Simulation summary

Within r²SCAN with HSE06 band edges, N-site C in chalcopyrite BeGeN2 is found to have a unpaired electrons (charge +1) of 2, a unpaired electrons (charge 0) of 1 and a unpaired electrons (charge -1) of 0.00. Within r²SCAN, BaSn (P63/mmc) is found to have a lattice constant a of 5.761 Å, a lattice constant c of 6.053 Å, a density of 4.887 g/cm³, a mean distance to the nearest neighbour of 3.340 Å and a shortest distance from Sn to another atom of 3.027 Å. Within HSE06+D3(BJ), As4Se5 (No. 11) is found to have a volume of 25.7 Å³ per atom. Pb2Sn6Se7S (No. 8) (-1% (010) biaxial strain) was studied in rev-vdW-DF2, where its mean electron effective mass equals 0.20 electron masses. Within HSE12+SOC, V2MoAl (No. 40) is found to have a calculated band gap of 0.00 eV. Within r²SCAN, SrLa8Ir5 (No. 12) is found to have a states at the Fermi level per eV per atom of its element (Sr 4d) of 0.81, a states at the Fermi level per eV per atom of its element (La 5d) of 0.74, a states at the Fermi level per eV per atom of its element (La 4f) of 0.062 and a states at the Fermi level per eV per atom of its element (Ir 5d) of 0.13. the Sc4Se3S (10-11) surface (No. 164) was studied in r²SCAN, where its surface energy equals 0.94 J/m². Within r²SCAN and HSE06, Bi2CuO4 (I4cm) (remark: signs depend on the cell's orientation) is found to have a piezoelectric strain coefficient (d15) of -26.8 pC/N, a piezoelectric strain coefficient (d31) of -4.4 pC/N and a piezoelectric strain coefficient (d33) of -5.9 pC/N. Within r²SCAN, Ba2ZnO3 (No. 15) is found to have a bulk modulus of 83 GPa. Within r²SCAN, Zr6MnCu (No. 139) is found to have a plasma frequency of 3.60 eV, a rms Fermi velocity of 3.59 ×10⁵ m/s, a resistivity times mean free path of 14.3 ×10⁻¹⁶ Ω m², a lowest plasma frequency of 3.03 eV, a highest plasma frequency of 3.86 eV and a resistivity times mean free path along best axis of 12.6 ×10⁻¹⁶ Ω m². Within r²SCAN+rVV10, TlPH2Se2 (C2/m) is found to have a mean Bader charge (Tl) of 0.59 e, a mean Bader charge (P) of 1.45 e, a mean Bader charge (H) of -0.52 e and a mean Bader charge (Se) of -0.50 e. Within r²SCAN, HfNb2Si2 (No. 127) is found to have an elastic constant (C11) of 382 GPa, an elastic constant (C12) of 93.6 GPa, an elastic constant (C13) of 105 GPa, an elastic constant (C33) of 321 GPa, an elastic constant (C44) of 133 GPa and an elastic constant (C66) of 122 GPa. Ti2Ga3Al (Cmmm) was studied in r²SCAN, where its quadrupole coupling size (Al) equals 11.3 MHz and its highest NQR line (Al) equals 3.32 MHz. Within r²SCAN+rVV10, CaGa2Bi2 (R-3m) is found to have a field gradient Vzz (Ca) of 0.62 ×10²¹ V/m², a field gradient's asymmetry (Ca) of 0.00, a quadrupole coupling size (Ca) of 0.607 MHz, a highest NQR line (Ca) of 0.130 MHz, a field gradient Vzz (Ga) of -6.01 ×10²¹ V/m² and a field gradient's asymmetry (Ga) of 0.00. Ba2ZnPuS5 (No. 36) was studied in r²SCAN+rVV10, where its energy above hull equals 5 meV/atom, its cohesive energy equals 4.74 eV/atom, its density equals 5.32 g/cm³ and its formation energy with spin-orbit coupling equals -1.949 eV/atom. C22H32CuF2N4O6 (No. 2) was studied in r²SCAN+rVV10, where its formation energy equals -0.35 eV per atom.